## Rh3InSnSe2 (rhodium indium tin selenide) (R-3m)
HSE06 with spin–orbit coupling results
intrinsic thermopower at 300 K with a scattering rate proportional to the density of states: 59 μV/K
intrinsic thermopower at 600 K with a scattering rate proportional to the density of states: 82 μV/K
intrinsic thermopower at 900 K with a scattering rate proportional to the density of states: 67 μV/K

## Ba2Zn(PO4)2 (C2/m)
r²SCAN shifted to the HSE06 gap results
long-wavelength refractive index: 1.63
high-frequency relative permittivity: 2.65
index of refraction at 589 nm: 1.64
double refraction at long wavelengths: 0.021
double refraction for 589 nm light: 0.022
V-number: 67

## Ti8N7 (P-1)
r2SCAN results
theoretical density: 5.28 g/cm3
decomposition energy ΔEd (compound minus competing phases): 3 meV/atom
E_coh: 6.61 eV atom⁻¹
density of states at the Fermi level: 0.41 per eV per atom

## Ca2Pt7GaSi3 (calcium platinum gallium silicide) (I-4m2), neutral silicon monovacancy (5-fold site), 26-site supercell, all Δμ = 0 relative to the elemental phases
r²SCAN+D3(BJ)-ATM+SOC results
remark: doubtful: it includes the strain energy of another functional's geometry
E_form: 3.32 eV

## C4H14N2O10Te2V2 (P-1)
r²SCAN+U+rVV10 results
elastic stiffness C45: 4.0 GPa
elastic stiffness C46: -3.2 GPa
elastic stiffness C56: -4.6 GPa

## CoIr4Ga5 (P4/mmm)
r2SCAN results
compression modulus: 231 GPa

## CaMg3O4 (calcium magnesium oxide) (Cmmm)
r2SCAN results
distance between the nearest magnesium and oxygen atoms: 2.11 Å
distance between the nearest calcium and oxygen atoms: 2.26 Å

## film of LaPb3 on O-terminated diamond(001)
r2SCAN results
interface energy per unit area: -4.15 J m-2

## YScO2Te (P21/m), holes
HSE06 with spin–orbit coupling results
S at carrier concentration 1e+18 cm⁻³ and T = 900 K: 634 μV/K
S at carrier concentration 1e+19 cm⁻³ and T = 900 K: 436 μV/K
S at carrier concentration 1e+20 cm⁻³ and T = 900 K: 242 μV/K
S at carrier concentration 1e+21 cm⁻³ and T = 900 K: 64 μV/K

## ScSAt (Pmmn)
r²SCAN+rVV10 results
volume: 30.8 Å³/atom

## CoCN2 (P63/mmc)
r2SCAN results
density of electronic states g(E) within roughly 0.4 eV on either side of the Fermi level: 0.343 states/eV per atom
frequency of the highest optical mode at Γ in the computed cell: 1991 1/cm

## intermetallic DyAuSn (P63mc)
r2SCAN results
mean Bader effective charge QB of Dy: 1.61 e
mean Bader effective charge QB of Au: -1.35 e
mean Bader effective charge QB of Sn: -0.27 e